First-principles data

Task: estimate the r²SCAN result for a substitutional vanadium dopant in face-centered cubic gold (1 in 27).
Answer: average DOS within approximately ±0.4 eV of the Fermi level 0.385 states/eV per atom, electron spin polarization in an energy window around EF 24.97 % and largest local spin magnetic moment μ_spin 2.702 Bohr magnetons